| Crystal | Space group | Functional | Result |
|---|---|---|---|
| tetragonal CuTiF$_{6}$ (copper(II) hexafluorotitanate) | I4/mmm, tetragonal | r²SCAN | energy above hull 13 meV/atom; cohesive energy 4.69 eV/atom; density 3.21 g/cm³ |
| trigonal KGaPaCl$_{6}$ | P-31c, trigonal | r2SCAN+rVV10 | energy above hull 70 meV/atom; cohesive energy 4.03 eV/atom; density 3.15 g/cm³; formation energy with spin-orbit coupling -1.956 eV/atom |